At the DFT (r2SCAN) level, orthorhombic Pt-Ga compound Pt5Ga2 (Pnma) shows a Drude plasma frequency of 2.11 eV, a root mean square (RMS) electron velocity on the Fermi surface of 2.44 ×10⁵ m/s, an electrical resistivity times electron MFP of 30.3 ×10⁻¹⁶ Ω m², a lowest free-carrier plasma energy of 1.92 eV, a largest intraband plasma frequency of 2.22 eV and a figure of merit ρλ along the optimal transport axis of 25.6 ×10⁻¹⁶ Ω m².
According to r2SCAN+rVV10, monoclinic barium lanthanum sulfide (BaLa5S6) (C2/m) has an electronic DOS at the Fermi energy of 0.48 per eV per atom.